Computed values

At the DFT-HSE06 level, Si_Al in tetragonal Al1 Cu2 In1 Te4 (space group I-4, tetragonal) shows a transition level above valence band (+1/0) of 1.21 eV, a transition level below conduction band (+1/0) of 0.34 eV, a transition level above valence band (0/-1) of 1.27 eV and a transition level below conduction band (0/-1) of 0.28 eV.
According to r²SCAN with HSE06 band edges, V_S in hawleyite (CdS) has a transition level above valence band (+2/0) of 1.30 eV and a transition level below conduction band (+2/0) of 0.81 eV.